First-principles data

DFT (PBEsol) gives Ga₂PdCo₂IrMn₂ in P4̄m2 (remark: doubtful: two programs disagree under PBEsol) a real part of the complex refractive index at 589 nm of 3.449 and an extinction coefficient at 589 nm of 3.002.
r²SCAN+rVV10 shifted to the HSE06 gap predicts that tungsten(IV) telluride (WTe₂) in P6̄m2 has a refractive index perpendicular to the c axis at 589 nm of 4.91 and a refractive index n in the crystallographic c direction at λ = 589 nm of 3.25.
r²SCAN+U shifted to the HSE06 gap gives Mn₂Cu₅O₁₀ in P1̄ a refractive index (589 nm, 45° from c) of 2.56, a refractive index at 589 nm in a direction 38° from the b axis of 2.66 and a RI at 589 nm (vibration direction 40° from a) of 2.98.
r²SCAN shifted to the HSE06 gap predicts that FrNO₂ in P3₁21 has a refractive index perpendicular to the c axis at 589 nm of 1.61 and a refractive index n in the crystallographic c direction at λ = 589 nm of 1.73.
r²SCAN shifted to the HSE06 gap gives SrGeV2O8 in C2/c a refractive index (589 nm, 8° from c) of 1.97, an index of refraction for b-polarized light (589 nm) of 1.98 and a RI at 589 nm (almost normal to the bc plane) of 2.04.
r²SCAN+rVV10 shifted to the HSE06 gap predicts that AlKTe₂ in I4/mcm has a refractive index perpendicular to the c axis at 589 nm of 2.53 and a refractive index n in the crystallographic c direction at λ = 589 nm of 2.79.
r²SCAN+rVV10 shifted to the HSE06 gap predicts that BeAg₂SiTe₄ in I4̄ has a refractive index perpendicular to the c axis at 589 nm of 3.56 and a refractive index n in the crystallographic c direction at λ = 589 nm of 3.53.
r²SCAN shifted to the HSE06 gap gives SnMg₄N₄ in P1̄ a refractive index at 589 nm in a direction 22° from the b axis of 2.45, a RI at 589 nm (vibration direction 36° from a) of 2.47 and a refractive index (589 nm, 38° from c) of 2.63.
r²SCAN shifted to the HSE06 gap+SOC gives NaFrTe in P4/nmm a refractive index perpendicular to the c axis at 589 nm of 2.29 and a refractive index n in the crystallographic c direction at λ = 589 nm of 2.30.
r²SCAN shifted to the HSE06 gap gives Cu₂Nd₄O₇ in C2/m a RI (589 nm, ⊥ bc plane) of 2.14, a refractive index n in the crystallographic c direction at λ = 589 nm of 2.23 and an index of refraction for b-polarized light (589 nm) of 2.24.
r²SCAN+rVV10 shifted to the HSE06 gap predicts that Cu₂C₃N₃H₅I₂ in P1̄ has a refractive index at 589 nm in a direction 27° from the b axis of 1.97, a refractive index (589 nm, 49° from c) of 1.99 and a RI at 589 nm (vibration direction 12° from a) of 2.09.
r²SCAN+rVV10 shifted to the HSE06 gap predicts that BaBi2Te4 in Cmcm has a refractive index na at 589 nm of 5.83, an index of refraction for b-polarized light (589 nm) of 5.46 and a refractive index n in the crystallographic c direction at λ = 589 nm of 5.44.